Calculated properties

Within a calculation of effective masses (r²SCAN on HSE06's structure, without spin-orbit coupling), Na3La3Sn2Se8 in C2 is found to have an abs(Ev↑ − Ev↓) of 0.00 eV and a r2SCAN mean effective mass m* of the heavier carrier type of 0.35 mₑ.

Within r²SCAN+D4, RhI2Br in C2/m, No. 12 is found to have an abs(Ev↑ − Ev↓) of 0.00 eV.

YInSb2O8 in P-31m, No. 162 was studied in a calculation of effective masses (r²SCAN on HSE06's structure, without spin-orbit coupling), where its abs(Ev↑ − Ev↓) equals 0.00 eV.

monoclinic bismuth scandate was studied in a calculation of effective masses (r²SCAN on HSE06's structure, without spin-orbit coupling), where its abs(Ev↑ − Ev↓) equals 0.00 eV.